Calculated properties

When AuNa4Br3 (#65) is calculated with HSE06, the volume is 27.3 Å³/atom. We ran PBEsol on MgBeZn2O4 (P3m1) (remark: without LO-TO splitting) and found that its highest zone-center phonon frequency is 910 cm-1. We ran HSE06 on C10H10F4N3NbO (Cc) and found that its calculated least direct gap is 3.82 eV and its calculated band gap with spin-orbit coupling is 3.57 eV. We ran r2SCAN+rVV10 on orthorhombic PdGe(101) on a TiSi2(010) (Fddd) substrate and found that its work of separation is 2.58 J/m², its shortest distance across is 2.34 Å and its contact potential is 0.544 eV. We ran HSE06 on a randomly mixed alloy of CuW0.625Mo0.375O4 (#2) and found that its calculated band gap is 3.32 eV. We ran HSE06 on C20H24Cl4N6Zn2 (#2) and found that its calculated least direct gap is 3.80 eV and its calculated band gap with spin-orbit coupling is 3.77 eV. When InPtSc (#189) is calculated with r2SCAN, the bulk modulus is 120 GPa. When Pt5Pd4Rh2 (#12) is calculated with r2SCAN, the elastic constant (C11) is 334 GPa, the elastic constant (C12) is 190 GPa, the elastic constant (C13) is 150 GPa, the elastic constant (C22) is 284 GPa, the elastic constant (C23) is 195 GPa and the elastic constant (C33) is 323 GPa. We ran HSE06 on HfZrRu2As2 (P-4m2) and found that its density of states within about 0.2 eV of the Fermi level is 0.892 states/eV per atom, its shear modulus (Hill average) is 52.26 GPa, its Young's modulus (Hill average) is 142.0 GPa, its elastic constant C11 is 229.2 GPa, its elastic constant C12 is 144.6 GPa and its elastic constant C13 is 130.3 GPa. When a random alloy of Ca0.25La0.75VO3 (Pnma) is calculated with r2SCAN+U, the volume is 11.8 Å³/atom. When TiHfZn2O6 (#146) is calculated with r2SCAN+rVV10 (remark: doubtful), the mean electron effective mass is 3.32 m_e. When C15 Co2Pu is calculated with r2SCAN, the mean Bader basin volume (Pu) is 18.8 Å³ and the mean Bader basin volume (Co) is 13.4 Å³. We ran N12 on In3Se2 (#12) and found that its density of states within about 0.4 eV of the Fermi level is 0.254 states/eV per atom. We ran r2SCAN+rVV10 on a-La2O3-HfO2-Bi2O3 (35.7 mol% La2O3 and 7.1 mol% Bi2O3, balance HfO2) (remark: a learned potential made the glass) and found that its mean Born charge (Bi) is 3.88 e, its mean Born charge (Hf) is 4.79 e, its mean Born charge (La) is 4.19 e and its mean Born charge (O) is -2.59 e. When Pr2C2H (#15) is calculated with r2SCAN, the resistivity at 300 K of a square wire 8 nm wide in r2SCAN, with any correction for spin-orbit coupling is 113.2 μΩ cm, the Drude lifetime of the electrons at 300 K in r2SCAN, with any correction for spin-orbit coupling is 12.5 fs, the phonon-limited resistivity at 77 K by Ziman's formula is 10.73 μΩ cm, the plasma energy in r2SCAN, with any correction for spin-orbit coupling is 2.33 eV, the rise of the phonon-limited resistivity with temperature at 300 K in r2SCAN, with any correction for spin-orbit coupling is 0.409 % per K and the ratio of the highest to the lowest resistivity by direction in r2SCAN, with any correction for spin-orbit coupling is 2.41. When PdNaKCl6 (#149) is calculated with r2SCAN+rVV10, the energy above hull is 78 meV/atom, the cohesive energy is 2.91 eV/atom and the density is 2.54 g/cm³.